## BaSrLaTaO6 in R3
DFT-LDA results
mixing enthalpy with respect to R3̄ Ba₂LaTaO₆ and R3̄ Sr₂LaTaO₆: 3.614 meV per atom